Simulation summary

Formula	Symmetry	Theory	Film's extinction coefficient k at 365 nm	Film's refractive index n at 365 nm
Ni2Se	Cmcm	r2SCAN, with independent particles	2.08	1.36